Computed values

According to r2SCAN+rVV10 with HSE06 band edges, F on S's site in Ag2HgGeTe2S2 (C2) (in the growth that favours it most) has an E$_{form}$ (E$_F$ at midgap) of 0.80 eV.

According to r2SCAN+rVV10, C$_{12}$H$_{20}$N$_2$O$_2$ (C2/c) has a bulk modulus K of 11 GPa.

According to r2SCAN meta-GGA, the (110) surface plane of Mg$_2$RuH$_6$ (Fm$\bar{3}$m) (terminated by half a plane of H over Mg$_2$RuH$_2$, from the bulk band edges) has an E$_{vac}$ − E$_{CBM}$ of 2.90 eV.

According to r2SCAN with HSE06 band edges, a titanium-for-niobium substitution in LaMg$_2$NbN$_4$ (Pmn2$_1$) has a zero-phonon line for electron capture in charge state 0 of 2.63 eV, a relaxation energy E$_{rel}$ (electron capture, initial charge 0) of 0.37 eV, an avg. phonon energy (e⁻ capture at q = 0) of 59 meV, a lower limit of the Huang-Rhys parameter for electron capture at q = 0 of 6.3, a classical electron capture barrier ΔE$_b$ (initial charge 0) of 3.49 eV and a PL peak position for radiative electron capture by the 0 charge state of 2.27 eV.

According to PET-OMAD-S (machine-learned potential), IrAgCuGa (F-43m) has a C11 of 178.9 GPa, a C12 of 180.8 GPa and a C44 of 97.13 GPa.

According to PET-OMat-S (machine-learned potential), CaRu$_2$P$_2$ (I4/mmm) has a formation energy per atom of -0.91 eV atom⁻¹.

At the DFT-LDA level, TaRuCoCu (Pmmm) shows a net magnetic moment μ of 0.10 Bohr magnetons per atom.

At the PET-OMAD-S+D3(BJ) (machine-learned potential) level, TiAsPS$_6$ (R3) shows a volume per atom of 20.2 A^3/atom.

At the r2SCAN+U level, the (010) surface of Ni3Mo2O8(SeO3) (P-1) (ending in Ni3O8 over 2 Mo) shows a perpendicular relaxation of the outermost nickel atoms away from the slab's central plane of -0.03 Å.

At the r2SCAN+rVV10 level, C16H14N2O10 (P-1) shows an average Bader charge of C of 0.47 e, an average Bader charge of H of 0.41 e, an average Bader charge of O of -1.24 e and an average Bader charge of N of -0.50 e.

According to r2SCAN+rVV10, C$_{14}$H$_{14}$O$_2$S$_2$ (P$\bar{1}$) has a V$_{zz}$ at the O nucleus of 14.4 ×10²¹ V/m², an O-site field-gradient asymmetry parameter of 0.41, a magnitude of e²qQ/h at the O site of 8.89 MHz, a maximum oxygen nuclear quadrupole resonance (NQR) frequency of 2.59 MHz, a V$_{zz}$ at the S nucleus of -27.1 ×10²¹ V/m² and a S-site field-gradient asymmetry parameter of 0.63.

According to r2SCAN meta-GGA, Rh$_8$Ge (I4/mmm) ((110) in-plane biaxial strain of +3%, no out-of-plane cell relaxation) (remark: doubtful) has a strain energy E$_s$ of 38.46 meV/atom.

At the HSE06 hybrid DFT level, Ag$_2$SnTe$_3$ (Cc) shows a calculated E$_{gap}$ of 0.41 eV. Experiment gives Ag2SnTe3 (phase not stated) a band gap of 0.08 eV (electrical).

At the r2SCAN meta-GGA level, HfZrCN (R3m) shows a bulk modulus K of 255 GPa.

According to r2SCAN+rVV10, CH2N4O (P41212) has a hole effective mass m$_h$* in the (001) plane of 16 m_0 and a hole eff. mass (c direction) of 10 m_0.

According to DFT (PBEsol), In$_2$GaAlP$_3$Sb (Cm) (-2% equibiaxial strain in (001)) (remark: without LO-TO splitting) has a highest-frequency Γ mode without LO–TO splitting of 396 cm^-1.

At the r2SCAN meta-GGA level, MnCoGe (P3m1) shows a pressure coefficient of the highest-frequency mode of 3.4 cm-1/GPa, a γ$_i$ of the highest-frequency mode of 1.47, a minimum mode Grüneisen parameter for frequencies at or above 50 cm-1 of -0.9 and an incompressibility of 125 GPa.

At the r2SCAN with HSE06 band edges level, C49-TiSi2 on Si(001), with segregated Zn (remark: this method failed its lab check) shows an n-type barrier height of 0.43 eV and a p-type barrier height of 0.69 eV.

At the r2SCAN+rVV10 level, La$_6$TcBr$_{10}$ (P$\bar{1}$) shows a La 5d orbital occupancy per atom of 1.8, an occupied La 5d band centre relative to the VBM of -2.92 eV, a La 4f orbital occupancy per atom of 0.2, an occupied La 4f band centre relative to the VBM of -2.29 eV, a Tc 4d orbital occupancy per atom of 6.2 and an occupied Tc 4d band centre relative to the VBM of -1.39 eV.

At the r2SCAN+rVV10 with HSE06 band edges level, a nitrogen-for-tellurium substitution in InGeTe$_3$ (R$\bar{3}$) (at the chemical potential limit most favorable to the defect) (remark: further charges may be stable) shows a formation energy (charge +1, Fermi level at VBM) of 3.50 eV and a formation energy (charge -1, Fermi level at VBM) of 3.69 eV.

At the DD-RSH-CAM level, a sulfur vacancy defect in MgZnSeS (R3m) (remark: further charges may be stable) shows a (0/+2) thermodynamic transition level above the valence band edge of 1.90 eV, a (0/+2) thermodynamic transition level below the conduction band edge of 1.96 eV, a (−1/0) thermodynamic transition level above the valence band edge of 3.76 eV and a (−1/0) thermodynamic transition level below the conduction band edge of 0.10 eV.

According to r2SCAN+rVV10 with HSE06 band edges, Te vacancy in CaAcAgTe3 (P21/m) (site 2e at 0.75 0.25 0.99, in the growth that favours it most) (remark: further charges may be stable) has a formation energy (charge +2, Fermi level at VBM) of 1.19 eV, a formation energy (charge +1, Fermi level at VBM) of 1.68 eV and a formation energy (charge 0, Fermi level at VBM) of 2.30 eV.

According to r2SCAN meta-GGA, Ca$_2$Pt$_6$GaB (R$\bar{3}$m) has an intraband plasma frequency of 4.15 eV, a root-mean-square Fermi velocity of 5.59 ×10⁵ m/s, a ρ$_{0λ}$ product of 16.4 ×10⁻¹⁶ Ω m², a minimum plasma frequency of 4.05 eV, an ω$_p$,max of 4.33 eV and a ρ × λ (best axis) of 14.2 ×10⁻¹⁶ Ω m².

At the r2SCAN+rVV10 shifted to the HSE06 gap level, ScIrCl$_6$ (C2) shows a long-wavelength index of refraction of 2.02, an ion-clamped dielectric constant of 4.10, a real part of the complex refractive index at 589 nm of 2.09, a birefringence in the long-wavelength limit of 0.080, an optical anisotropy Δn (589 nm) of 0.098 and an Abbe's number of 21.